A Ba vacancy (V_Ba) in tetragonal HfBa2Se2S2 in I4/mmm was studied in r2SCAN+rVV10 with HSE06 band edges (remark: further charges may be stable), where its zero phonon line (electron capture at charge +3) equals 1.21 eV, its relaxation energy (electron capture at charge +3) equals 0.29 eV, its mean phonon energy (electron capture at charge +3) equals 24 meV, its lower bound on the Huang Rhys factor (electron capture at charge +3) equals 12.0, its classical barrier to nonradiative capture (electron capture at charge +3) equals 0.72 eV and its emission peak if radiative (electron capture at charge +3) equals 0.92 eV.